Computed values

Calculations on BaGa2Si2 (Cmcm, orthorhombic) with r²SCAN yield an E above hull of 10 meV/atom, an E_coh per atom of 3.79 eV per atom, an electronic density of states at the Fermi level N(E_F) of 0.14 per eV per atom, a bare electronic specific heat coefficient γ of 1.70 mJ/(mol K²) and a density of 4.82 g cm⁻³. With r²SCAN, we obtain for Ru5Al6Ge (Immm, orthorhombic) an E above hull of 62 meV/atom, an E_coh per atom of 5.38 eV per atom, an electronic density of states at the Fermi level N(E_F) of 0.19 per eV per atom, a bare electronic specific heat coefficient γ of 5.3 mJ/(mol K²) and a density of 7.57 g cm⁻³. Calculations on NbFeB4 (Pbam, orthorhombic) with r²SCAN yield an E above hull of 118 meV/atom, an E_coh per atom of 6.35 eV per atom, an electronic density of states at the Fermi level N(E_F) of 0.36 per eV per atom, a bare electronic specific heat coefficient γ of 5.16 mJ/(mol K²) and a density of 6.40 g cm⁻³. With r²SCAN, we obtain for La2PtSn3 (Pmm2, orthorhombic) an E above hull of 63 meV/atom, an E_coh per atom of 4.78 eV per atom, an electronic density of states at the Fermi level N(E_F) of 0.45 per eV per atom, a bare electronic specific heat coefficient γ of 6.36 mJ/(mol K²), a density of 8.21 g cm⁻³ and an energy of formation including the spin-orbit interaction of -0.884 eV per atom. With r²SCAN, we obtain for Zr3RhPt2Zn3 (P-62m, hexagonal) an E above hull of 34 meV/atom, an E_coh per atom of 5.07 eV per atom, an electronic density of states at the Fermi level N(E_F) of 0.62 per eV per atom, a bare electronic specific heat coefficient γ of 13.14 mJ/(mol K²), a density of 10.4 g cm⁻³ and an energy of formation including the spin-orbit interaction of -0.821 eV per atom. With r²SCAN, we obtain for Ti4Ir7Sn6 (Im-3m, cubic) an E above hull of 288 meV/atom, an E_coh per atom of 5.53 eV per atom, an electronic density of states at the Fermi level N(E_F) of 0.36 per eV per atom, a bare electronic specific heat coefficient γ of 14.6 mJ/(mol K²), a density of 12.49 g cm⁻³ and an energy of formation including the spin-orbit interaction of -0.325 eV per atom. Calculations on Hf3Mn2Rh (P4/mmm) with r²SCAN yield an E above hull of 77 meV/atom, an E_coh per atom of 5.50 eV per atom, an electronic density of states at the Fermi level N(E_F) of 0.65 per eV per atom, a bare electronic specific heat coefficient γ of 9.18 mJ/(mol K²), a density of 12.87 g cm⁻³ and an energy of formation including the spin-orbit interaction of -0.349 eV per atom. Calculations on La4YAu5 (P4/mmm, tetragonal) with r²SCAN yield an E above hull of 65 meV/atom, an E_coh per atom of 4.54 eV per atom, an electronic density of states at the Fermi level N(E_F) of 0.72 per eV per atom, a bare electronic specific heat coefficient γ of 17.0 mJ/(mol K²), a density of 10.39 g cm⁻³ and an energy of formation including the spin-orbit interaction of -0.867 eV per atom. With r²SCAN, we obtain for Sr2IrAu3Sn4 (P-4m2, tetragonal) an E above hull of 72 meV/atom, an E_coh per atom of 3.93 eV per atom, an electronic density of states at the Fermi level N(E_F) of 0.49 per eV per atom, a bare electronic specific heat coefficient γ of 11.5 mJ/(mol K²), a density of 9.73 g cm⁻³ and an energy of formation including the spin-orbit interaction of -0.532 eV per atom. With r²SCAN, we obtain for Ti3Nb2Mo (P2_1/m, monoclinic) an E above hull of 23 meV/atom, an E_coh per atom of 5.45 eV per atom, an electronic density of states at the Fermi level N(E_F) of 1.07 per eV per atom, a bare electronic specific heat coefficient γ of 15.12 mJ/(mol K²) and a density of 6.93 g cm⁻³. Calculations on Y11Ni4In9 (Cmmm) with r²SCAN yield an E above hull of 0.0 meV/atom, an E_coh per atom of 4.18 eV per atom, an electronic density of states at the Fermi level N(E_F) of 0.52 per eV per atom, a bare electronic specific heat coefficient γ of 29.3 mJ/(mol K²) and a density of 6.57 g cm⁻³. Calculations on La2MgCo2 (Immm) with r²SCAN yield an E above hull of 138 meV/atom, an E_coh per atom of 3.75 eV per atom, an electronic density of states at the Fermi level N(E_F) of 0.48 per eV per atom, a bare electronic specific heat coefficient γ of 5.65 mJ/(mol K²) and a density of 6.08 g cm⁻³. With r²SCAN, we obtain for Ba2Ir3As4 (Fmmm, orthorhombic) an E above hull of 80 meV/atom, an E_coh per atom of 4.84 eV per atom, an electronic density of states at the Fermi level N(E_F) of 0.72 per eV per atom, a bare electronic specific heat coefficient γ of 15.21 mJ/(mol K²), a density of 8.97 g cm⁻³ and an energy of formation including the spin-orbit interaction of -0.722 eV per atom. Calculations on CaCu2P2 (I4/mmm) with r²SCAN yield an E above hull of 20 meV/atom, an E_coh per atom of 3.98 eV per atom, an electronic density of states at the Fermi level N(E_F) of 0.24 per eV per atom, a bare electronic specific heat coefficient γ of 2.85 mJ/(mol K²) and a density of 4.90 g cm⁻³. With r²SCAN, we obtain for LaPdPtIn (P-6m2, hexagonal) an E above hull of 13 meV/atom, an E_coh per atom of 4.98 eV per atom, an electronic density of states at the Fermi level N(E_F) of 0.45 per eV per atom, a bare electronic specific heat coefficient γ of 4.24 mJ/(mol K²), a density of 10.44 g cm⁻³ and an energy of formation including the spin-orbit interaction of -0.934 eV per atom. Calculations on MnGa3 (P42/mnm) with r²SCAN yield an E above hull of 66 meV/atom, an E_coh per atom of 3.03 eV per atom, an electronic density of states at the Fermi level N(E_F) of 0.14 per eV per atom, a bare electronic specific heat coefficient γ of 1.28 mJ/(mol K²) and a density of 6.61 g cm⁻³. Calculations on Hf4ZnN2 (Cmcm, orthorhombic) with r²SCAN yield an E above hull of 10 meV/atom, an E_coh per atom of 6.45 eV per atom, an electronic density of states at the Fermi level N(E_F) of 0.26 per eV per atom, a bare electronic specific heat coefficient γ of 4.27 mJ/(mol K²), a density of 12.88 g cm⁻³ and an energy of formation including the spin-orbit interaction of -1.238 eV per atom. With r²SCAN+rVV10, we obtain for Ag2InGeSe4 (Pmn2_1, orthorhombic) an E above hull of 96 meV/atom, an E_coh per atom of 3.27 eV per atom, an electronic density of states at the Fermi level N(E_F) of 0.16 per eV per atom, a bare electronic specific heat coefficient γ of 3.04 mJ/(mol K²) and a density of 5.62 g cm⁻³. Calculations on Sc6Ni5Pd (Cmmm) with r²SCAN yield an E above hull of 7 meV/atom, an E_coh per atom of 4.83 eV per atom, an electronic density of states at the Fermi level N(E_F) of 0.64 per eV per atom, a bare electronic specific heat coefficient γ of 18.0 mJ/(mol K²) and a density of 5.80 g cm⁻³. Calculations on ScTaP (Pnma, orthorhombic) with r²SCAN yield an E above hull of 47 meV/atom, an E_coh per atom of 6.21 eV per atom, an electronic density of states at the Fermi level N(E_F) of 0.39 per eV per atom, a bare electronic specific heat coefficient γ of 2.73 mJ/(mol K²), a density of 8.40 g cm⁻³ and an energy of formation including the spin-orbit interaction of -1.084 eV per atom. With r²SCAN, we obtain for La2Co3 (Immm, orthorhombic) an E above hull of 38 meV/atom, an E_coh per atom of 4.43 eV per atom, an electronic density of states at the Fermi level N(E_F) of 0.57 per eV per atom, a bare electronic specific heat coefficient γ of 6.75 mJ/(mol K²) and a density of 7.60 g cm⁻³. With r²SCAN, we obtain for Au6ZnBi (P4/mmm, tetragonal) an E above hull of 95 meV/atom, an E_coh per atom of 3.02 eV per atom, an electronic density of states at the Fermi level N(E_F) of 0.39 per eV per atom, a bare electronic specific heat coefficient γ of 7.36 mJ/(mol K²), a density of 16.21 g cm⁻³ and an energy of formation including the spin-orbit interaction of 0.042 eV per atom. Calculations on Sc5Rh4Ag (P4/mmm, tetragonal) with r²SCAN yield an E above hull of 0.0 meV/atom, an E_coh per atom of 5.39 eV per atom, an electronic density of states at the Fermi level N(E_F) of 0.38 per eV per atom, a bare electronic specific heat coefficient γ of 9.1 mJ/(mol K²) and a density of 7.17 g cm⁻³. With r²SCAN, we obtain for Ni2CoGa (C2/m) an E above hull of 83 meV/atom, an E_coh per atom of 4.38 eV per atom, an electronic density of states at the Fermi level N(E_F) of 0.63 per eV per atom, a bare electronic specific heat coefficient γ of 5.96 mJ/(mol K²) and a density of 9.09 g cm⁻³.